Simulation summary

CoFe3 (P4/mmm)
functional: PET-OMat-S (machine-learned potential)
unit-cell volume (4 atoms): 45.99 Å³

bismuth iron oxide (R3c, No. 161)
functional: DFT-PBEsol
remark: not the ground state
volume of the conventional unit cell (hexagonal axes, 30 atoms): 345.1 Å³
volume per atom: 11.50 Å³

RbSn2Br5 (I4/mcm, No. 140)
functional: r²SCAN+rVV10
conventional cell volume: 1020 Å³
number of atoms in the cell: 32

Gd2In (P63/mmc, No. 194)
functional: SevenNet-l3i5 (machine-learned potential)
unit-cell volume (Z = 2): 175.8 Å³